Simulation summary

Formula; Symmetry; Case; Method; ⟨δ⟩ relative to CaSnO3 or SnO2 [mm/s]
Pd12Sn3As; P4/mmm; Mössbauer signal from 119Sn nuclei; r2SCAN; 1.69
Sr2ScZn3Sn4; P-4m2; Mössbauer signal from 119Sn nuclei; r2SCAN; 2.03
Rb3SnBr6; R-3; Mössbauer signal from 119Sn nuclei; r²SCAN+rVV10; 2.64
KSn4(PO4)3; R3c; Mössbauer signal from 119Sn nuclei; r2SCAN; 2.98
CeIr2Sn2; P4/nmm; Mössbauer signal from 119Sn nuclei; r2SCAN; 1.50
La12ScSn3; P4/mmm; Mössbauer signal from 119Sn nuclei; r2SCAN; 1.79
Ca3Cu2Sn3; Cmcm; Mössbauer signal from 119Sn nuclei; r2SCAN; 1.91
Ag5Sn3; Cmcm; 119Sn Mössbauer spectrum; r2SCAN; 2.55
BiSn5Te4; I4/mmm; 119Sn Mössbauer spectrum; r²SCAN+rVV10; 3.28
Sc2Hf4Sn3N3; C2/c; Mössbauer signal from 119Sn nuclei; r2SCAN; 2.00
Sr4In5Sn6; Cmc2_1; Mössbauer signal from 119Sn nuclei; r2SCAN; 2.12
Mg4Sn2Bi; P2_1/m; Mössbauer signal from 119Sn nuclei; r2SCAN; 2.23